DFT results

Ba4CaPtCd2 (Fmmm)
functional: r2SCAN
volume of the conventional unit cell: 2567 Å³
number of atoms in the cell: 64

Ag<sub>3</sub>Mn<sub>3</sub>VSe<sub>8</sub> (R-3m)
functional: r2SCAN
volume of the conventional unit cell (hexagonal axes, 45 atoms): 940.8 Å³

Cd<sub>2</sub>SiO<sub>4</sub> (cadmium orthosilicate) (C2/m)
functional: PBEsol
volume of the conventional unit cell: 151.7 Å³
number of formula units Z: 2
volume per atom: 10.84 Å³

RuH (Fm-3m)
functional: r2SCAN
volume of the conventional unit cell: 62.48 Å³
number of atoms in the cell: 8
volume per atom: 7.810 Å³